Computed values

Formula & Symmetry & Theory & Result \\
\hline
lanthanum silicide La$_2$Si$_3$ & P$\bar{1}$ & DFT-r2SCAN & nearest neighbours (Si–Si) 2.38 Å; nearest neighbours (La–Si) 3.03 Å \\
CuInS2 & Pna21 & DFT-r2SCAN & nearest neighbours (Cu–S) 2.30 Å; nearest neighbours (In–S) 2.48 Å \\